Computed values

| Crystal | Symmetry | Functional | min. optical phonon freq. at Γ (DFT-r2SCAN, neg. if imag.) [cm-1] | Largest vibrational wavenumber at the Brillouin-zone centre (r2SCAN, LO shift omitted) [cm-1] | Lowest phonon frequency at cell-doubling wave vectors from r2SCAN (negative values denote imaginary modes) [cm-1] | Phonon ω_min (r2SCAN, negative if imaginary, else 0) [cm-1] | ω_max (r2SCAN) [cm-1] |
|---|---|---|---|---|---|---|---|
| Ga1 Pd3 Sc2 | P-3m1, #164 | r2SCAN, harmonic | 21 | 243 | -12 | -12 | 269 |